Computed values

| crystal | space group | case | method | remark | result |
|---|---|---|---|---|---|
| orthorhombic RaUSi2O8 | Cmcm | - | DFT (r2SCAN) | - | electron effective mass for density of states calculations 26 mₑ; effective conduction band density of states (300 K) 3.4e+21 cm^-3; energy difference between the first and second conduction bands 0.00 eV; effective mass of holes 8.1 mₑ; hole DOS effective mass 13 mₑ; effective valence band density of states (300 K) 1.2e+21 cm^-3 |
| Rb2SrP4O12 | I-4 | - | DFT (r2SCAN) | - | mean Bader basin volume V_Bader of Rb 25.0 Å³; mean Bader basin volume V_Bader of Sr 16.7 Å³; mean Bader basin volume V_Bader of P 3.0 Å³; mean Bader basin volume V_Bader of O 16.8 Å³ |
| monoclinic Re2OF8 | C2/m | - | r²SCAN+rVV10 | - | cell volume per atom 14.0 Å^3/atom |
| Rb3PaO4 | P2/c | - | r²SCAN shifted to the HSE06 gap | - | refractive index at 589 nm in a direction 12° from the a axis 1.78; real part of the refractive index for E ∥ b at 589 nm 1.83; n(589 nm) at 31° from c 1.84 |
| hexagonal Sr4OCl6 | P6_3mc | - | r²SCAN+rVV10 and r²SCAN | signs depend on the cell's orientation | piezoelectric constant d15 5.0 pC/N; piezoelectric constant d31 2.1 pC/N; piezoelectric constant d33 -5.3 pC/N |
| trigonal BaRhIrO6 | P312 | temp. 300 K | DFT (r2SCAN) | - | phonon thermal conductivity along the a axis 5.4 W m⁻¹ K⁻¹; phonon thermal conductivity along b 5.4 W m⁻¹ K⁻¹; lattice part of the thermal conductivity along c 2.2 W m⁻¹ K⁻¹ |
| tetragonal La5Ag2Zn | I4/mcm | - | DFT (r2SCAN) | - | principal component of the electric field gradient at the silver site -4.78 ×10²¹ V/m²; silver electric field gradient (EFG) asymmetry parameter 0.18; principal component of the electric field gradient at the zinc site 4.33 ×10²¹ V/m²; zinc electric field gradient (EFG) asymmetry parameter 0.00; absolute value of eQV_zz/h at the zinc nucleus 12.8 MHz; max. NQR freq. (Zn) 3.83 MHz |
| ScMg4Pd5 | P4/mmm | - | DFT (r2SCAN) | - | width of the hyperbolic region 0.00 eV; ⟨ε_2^inter⟩ (800–2500 nm) 22 |